Computed values

At the Stillinger-Weber (force field) level, the (010) surface of CdHgS2 [Pmc21] (21.5 Å film) shows a surface energy of 0.58 J/m2.

According to DFT (r2SCAN), the (010) surface of Sr2Sc3Ge4 [Pnma] has a surface energy of 0.89 J/m2.

According to r²SCAN+U, a (11$\bar{1}$) slab of tavorite FeSO$_4$F [C2/c] (O termination above S, O and 2 O) has a surface energy of 0.48 J/m2.

At the DFT (r2SCAN) level, the (107) surface of ZnGe3As2 [I-4m2] shows a surface energy of 0.83 J/m2.

According to DFT (r2SCAN), a (310) slab of Mo$_2$Y$_5$O$_{12}$ [C2/m] has a surface energy of 1.47 J/m2.

At the DFT (r2SCAN) level, a (10$\bar{1}$0) slab of Bi$_2$FeGd$_6$ [P$\bar{6}$2m] shows a surface energy of 0.86 J/m2.

At the DFT (r2SCAN) level, a (011) slab of Cs$_5$SiBiAs$_2$ [Pnma] shows a surface energy of 0.21 J/m2.

According to r²SCAN+rVV10, a (001) slab of stannite CdCu$_2$GeTe$_4$ has a surface energy of 0.45 J/m2.

According to DFT (r2SCAN), the (10-1) surface of Ti2NbC2 [C2/c] has a surface energy of 2.02 J/m2.

At the DFT (r2SCAN) level, a (011) slab of ordered Ti$_3$In$_{0.5}$Ga$_{0.5}$ [Cmmm] shows a surface energy of 1.75 J/m2.

At the r²SCAN+rVV10 level, a (111) slab of NbMn$_2$Si [Fm$\bar{3}$m] shows a surface energy of 2.30 J/m2.

According to DFT (r2SCAN), the (100) surface of GeSi7 [P-43m] has a surface energy of 1.57 J/m2.